When Li13Si4 (Pbam) is measured, the density is 1.24 g/cm³. When Li13Si4 (Pbam, orthorhombic) is calculated with r²SCAN, the shear modulus is 28.6 GPa, the Young's modulus is 66.4 GPa, the Poisson's ratio (μ) is 0.16, the crystal density is 1.27 g/cm^3, the hydrostatic bulk modulus is 32.8 GPa and the universal anisotropy index A^U is 0.18.
We ran r²SCAN on ScRh3B2 (P6/mmm, hexagonal) and found that its shear modulus is 112 GPa, its Young's modulus is 289 GPa, its Poisson's ratio (μ) is 0.29, its crystal density is 8.28 g/cm^3, its hydrostatic bulk modulus is 233 GPa and its universal anisotropy index A^U is 0.06.
We ran r²SCAN on BaSrNb2O6 (P4/mmm) and found that its shear modulus is 94.5 GPa, its Young's modulus is 243 GPa, its Poisson's ratio (μ) is 0.28, its crystal density is 6.25 g/cm^3, its hydrostatic bulk modulus is 187 GPa and its universal anisotropy index A^U is 0.32.
Experimentally, TlDyTe2 (R-3m) has a density of 7.39 g/cm³ (α-NaFeO2 type, X-ray density). When TlDyTe2 (R-3m, rhombohedral) is calculated with r²SCAN+rVV10, the shear modulus is 22.4 GPa, the Young's modulus is 55.7 GPa, the Poisson's ratio (μ) is 0.25, the crystal density is 7.62 g/cm^3, the hydrostatic bulk modulus is 36.6 GPa and the universal anisotropy index A^U is 1.4.
When Tm2Fe2Si2C (C2/m, monoclinic) is calculated with r²SCAN, the shear modulus is 82.4 GPa, the Young's modulus is 199 GPa, the Poisson's ratio (μ) is 0.21, the crystal density is 8.19 g/cm^3, the hydrostatic bulk modulus is 112 GPa and the universal anisotropy index A^U is 0.42.
When WPt2Si3 (Pmc2_1, orthorhombic) is calculated with r²SCAN, the shear modulus is 106 GPa, the Young's modulus is 273 GPa, the Poisson's ratio (μ) is 0.29, the crystal density is 12.4 g/cm^3, the hydrostatic bulk modulus is 216 GPa and the universal anisotropy index A^U is 0.38.
When Ag4P3Se4 (P-1, triclinic) is calculated with r²SCAN, the shear modulus is 14.5 GPa, the Young's modulus is 37.6 GPa, the Poisson's ratio (μ) is 0.29, the crystal density is 5.40 g/cm^3, the hydrostatic bulk modulus is 29.2 GPa and the universal anisotropy index A^U is 0.83.
When RbNa2ScCl6 (C2, monoclinic) is calculated with r²SCAN+rVV10, the shear modulus is 8 GPa and the Young's modulus is 20 GPa.
We ran r²SCAN on Mg4RhZn3 (P4/mmm, tetragonal) and found that its shear modulus is 33.3 GPa, its Young's modulus is 86.7 GPa, its Poisson's ratio (μ) is 0.30, its crystal density is 5.02 g/cm^3, its hydrostatic bulk modulus is 72.9 GPa and its universal anisotropy index A^U is 7.0.
We ran r²SCAN on Ti5B2Sb (I4/mcm, tetragonal) and found that its shear modulus is 73.7 GPa, its Young's modulus is 188 GPa, its Poisson's ratio (μ) is 0.28, its crystal density is 5.44 g/cm^3, its hydrostatic bulk modulus is 139 GPa and its universal anisotropy index A^U is 0.24.
We ran r²SCAN on Y4As3Se (I4/mmm, tetragonal) and found that its shear modulus is 57.7 GPa, its Young's modulus is 141 GPa, its Poisson's ratio (μ) is 0.22, its crystal density is 5.60 g/cm^3, its hydrostatic bulk modulus is 83.3 GPa and its universal anisotropy index A^U is 0.56.
We ran r²SCAN on La2Ir4GeAs3 (P-4m2, tetragonal) and found that its shear modulus is 62.9 GPa, its Young's modulus is 167 GPa, its Poisson's ratio (μ) is 0.33, its crystal density is 12 g/cm^3, its hydrostatic bulk modulus is 164 GPa and its universal anisotropy index A^U is 0.14.